Computed values

[r²SCAN+rVV10] WNi3Zn2 (P4/mmm): volume of the unit cell (Z = 1) = 71.64 Å³
[r2SCAN meta-GGA] CaSc3Al8 (R3m): volume of the unit cell (hexagonal axes, 36 atoms) = 673.6 Å³, volume per atom = 18.71 Å³
[r2SCAN meta-GGA] monoclinic CaAlSiN₃ (P2₁): volume of the unit cell (Z = 2) = 140.2 Å³
[HSEsol] MnIrPtAu (Pmmm): volume of the unit cell (4 atoms) = 59.54 Å³, volume per atom = 14.89 Å³
[r²SCAN+U+rVV10] cubic cesium lead nickel chloride (Cs₂PbNiCl₆) (Fm-3m): volume of the unit cell = 1150 Å³, number of formula units Z = 4
[r2SCAN meta-GGA] orthorhombic CaGe₂O₅ (Pbam): volume of the unit cell = 347.2 Å³, number of formula units Z = 4, volume per atom = 10.85 Å³
[r2SCAN meta-GGA] orthorhombic Sc₂Zn₃Ga₃ intermetallic (Pmmm): volume of the unit cell = 131.7 Å³, number of atoms in the cell = 8
[EAM (force field)] WPt8 (I4/mmm): volume of the unit cell (Z = 2) = 276.2 Å³, volume per atom = 15.34 Å³
[r2SCAN meta-GGA] MgScTi3V3N8 (R-3m): volume of the unit cell (hexagonal axes, 48 atoms) = 457.4 Å³
[DFT-LDA] tetragonal niobium arsenide (NbAs) (I4₁md): volume of the unit cell = 135.2 Å³, number of formula units Z = 4, volume per atom = 16.90 Å³
[r2SCAN meta-GGA] trigonal lithium yttrium zinc nitride (LiYZnN₂) (P3m1): volume of the unit cell = 57.95 Å³, number of atoms in the cell = 5
[r2SCAN meta-GGA] cubic Ba₄GeAs₄ (P-43n): volume of the unit cell (72 atoms) = 2446 Å³
[r²SCAN+rVV10] NaSn2S3 (Immm): volume of the unit cell = 266.0 Å³, number of formula units Z = 2
[r2SCAN meta-GGA] hexagonal MgIn₅ intermetallic (P-6m2): volume of the unit cell = 152.8 Å³, number of formula units Z = 1, volume per atom = 25.46 Å³
[MACE-MPA-0 (machine-learned potential)] Ir2P (Fm-3m): volume of the unit cell = 170.9 Å³, number of atoms in the cell = 12, volume per atom = 14.24 Å³
[MACE-MPA-0+D3(BJ) (machine-learned potential)] BaSr2Hf3O9 (P-3m1): volume of the unit cell = 213.0 Å³, number of formula units Z = 1